Within r2SCAN, the Sn 3d core level of Pb₃SnTe₄ in #221 (reference: white tin, in space group 141) is found to have an initial-state contribution to the core-level shift of 0.61 eV.